## SrV8O20 [P1]
r²SCAN+U results
modulus of rigidity (G): 33 GPa
Young's modulus: 84 GPa

## V2WO6 [P42/mnm]
r²SCAN+U results
modulus of rigidity (G): 100 GPa
Young's modulus: 261 GPa

## C22H28Ag2N4O10S2 [P-1]
r²SCAN+rVV10 results
modulus of rigidity (G): 7.6 GPa
Young's modulus: 20.6 GPa
lateral contraction ratio ν: 0.35
mass per unit volume: 2.00 g/cc
bulk modulus (K): 15.2 GPa
AU: 34

## Fe3PdPt2 [Imma]
r2SCAN meta-GGA results
modulus of rigidity (G): 82.0 GPa
Young's modulus: 217 GPa
lateral contraction ratio ν: 0.32
mass per unit volume: 13.3 g/cc
bulk modulus (K): 204 GPa
AU: 0.90

## Hf3SnC2 [P63/mmc]
r2SCAN meta-GGA results
modulus of rigidity (G): 119 GPa
Young's modulus: 290 GPa
lateral contraction ratio ν: 0.22
mass per unit volume: 11.9 g/cc
bulk modulus (K): 170 GPa
AU: 0.01
experiment: density = 12.3 g/cm³ (theoretical density from lattice parameters)

## ordered AuIn1.5Ga0.5 [P-4m2]
r2SCAN meta-GGA results
modulus of rigidity (G): 20.7 GPa
Young's modulus: 56.5 GPa
lateral contraction ratio ν: 0.37
mass per unit volume: 9.90 g/cc
bulk modulus (K): 72.0 GPa
AU: 0.08

## Pb2NbO2(SeO3)2Cl [P21]
r2SCAN meta-GGA results
modulus of rigidity (G): 24.3 GPa
Young's modulus: 59.6 GPa
lateral contraction ratio ν: 0.23
mass per unit volume: 5.86 g/cc
bulk modulus (K): 33.1 GPa
AU: 1.5
experiment: Pb2NbO2(SeO3)2Cl (monoclinic): density = 5.992 g/cm³ (calculated from X-ray cell)

## Be3Al2C3 [R3m]
r2SCAN meta-GGA results
modulus of rigidity (G): 133 GPa
Young's modulus: 324 GPa

## Sc5Mg2RhPt2 [P4/mbm]
r2SCAN meta-GGA results
modulus of rigidity (G): 26.8 GPa
Young's modulus: 73.4 GPa
lateral contraction ratio ν: 0.37
mass per unit volume: 6.16 g/cc
bulk modulus (K): 92.3 GPa
AU: 0.66

## Sr2Pd2Al3 [C2/m]
r2SCAN meta-GGA results
modulus of rigidity (G): 32.9 GPa
Young's modulus: 84.3 GPa
lateral contraction ratio ν: 0.28
mass per unit volume: 4.93 g/cc
bulk modulus (K): 62.6 GPa
AU: 1.5

## Pd7Ge [Fm-3m]
r2SCAN meta-GGA results
modulus of rigidity (G): 40.4 GPa
Young's modulus: 113 GPa
lateral contraction ratio ν: 0.40
mass per unit volume: 11.4 g/cc
bulk modulus (K): 183 GPa
AU: 1.6

## Sc3MoO6 [R-3]
r²SCAN+U results
modulus of rigidity (G): 74.6 GPa
Young's modulus: 197 GPa
lateral contraction ratio ν: 0.32
mass per unit volume: 4.50 g/cc
bulk modulus (K): 185 GPa
AU: 0.13

## ordered Mg2.5Zn0.5Cu2 [P4/mmm]
r2SCAN meta-GGA results
modulus of rigidity (G): 39.8 GPa
Young's modulus: 101 GPa
lateral contraction ratio ν: 0.27
mass per unit volume: 4.70 g/cc
bulk modulus (K): 72.3 GPa
AU: 2.8

## CuNi4InSe8 [F-43m]
r2SCAN meta-GGA results
modulus of rigidity (G): 26.8 GPa
Young's modulus: 72.5 GPa
lateral contraction ratio ν: 0.35
mass per unit volume: 6.23 g/cc
bulk modulus (K): 80.6 GPa
AU: 0.99

## C4H6CdClN2O4P [P-1]
r²SCAN+rVV10 results
modulus of rigidity (G): 11.3 GPa
Young's modulus: 29.9 GPa
lateral contraction ratio ν: 0.32
mass per unit volume: 2.65 g/cc
bulk modulus (K): 23.2 GPa
AU: 4.2

## NdC6N9 [Cmcm]
r2SCAN meta-GGA results
modulus of rigidity (G): 15.5 GPa
Young's modulus: 40.0 GPa
lateral contraction ratio ν: 0.29
mass per unit volume: 2.43 g/cc
bulk modulus (K): 22.3 GPa
AU: 3.0